DFT results

Formula & Space group & System & Theory & Result \\
\hline
Ag$_2$Ti$_4$O$_9$ & C2/m & - & r2SCAN with spin–orbit coupling & intrinsic thermopower at 900 K 135 μV K⁻¹ \\
HgCdSeTe & R3m & - & r2SCAN meta-GGA & V/N 32.4 Å³ per atom \\
Ba2MgGe2O7 & P-421m & (001) surface, ending in 2 Ba over 2 O, from the bulk band edges & HSE06 hybrid DFT & CBM depth below vacuum -1.16 eV \\
HfGeTe$_4$ & Cmc2$_1$ & - & r2SCAN+rVV10 & calculated smallest direct gap including spin–orbit coupling (SOC) 0.45 eV \\
LaScAu$_2$Ga$_2$ & P$\bar{3}$m1 & - & r2SCAN meta-GGA & DOS at E$_F$ with SOC 0.34 per eV per atom \\
glaserite-type K$_3$ErV$_2$O$_8$ & P$\bar{3}$m1 & hole carriers & r2SCAN with spin–orbit coupling & peak relaxation-time-normalized power factor at 300 K 24 ×10¹⁰ W/(m K² s); peak relaxation-time-normalized power factor at 600 K 30 ×10¹⁰ W/(m K² s); peak relaxation-time-normalized power factor at 900 K 31 ×10¹⁰ W/(m K² s) \\
Tl$_2$MgVCl$_6$ & P2$_1$/c & - & r2SCAN+U & E_above_hull 21 meV/atom; ρ$_{calc}$ 4.71 g/cc; ΔE$_f$ with SOC -1.561 eV/atom \\
BaGe$_7$P$_{12}$(10$\bar{1}$1) surface & R$\bar{3}$ & top layer a half-occupied layer of Ba, then Ge & r2SCAN meta-GGA & vacuum work function 4.51 eV \\